HSE06 gives Ac2S3 [I-42d] a conventional cell volume of 2210 Å³ and a number of atoms in the cell of 80. EAM (force field) predicts that MgPd2Cu [Fm-3m, no. 225] has a conventional cell volume (Z = 4) of 253.9 Å³. PET-MAD-S 1.6+D3(BJ) (machine-learned potential) gives CaIn2Te3S [C2, no. 5] a conventional cell volume of 434.7 Å³, a number of atoms in the cell of 14 and a volume per atom of 31.05 Å³. r2SCAN+SOC predicts that Hf2Ru6C [Fm-3m, no. 225] has a conventional cell volume (Z = 4) of 505.3 Å³.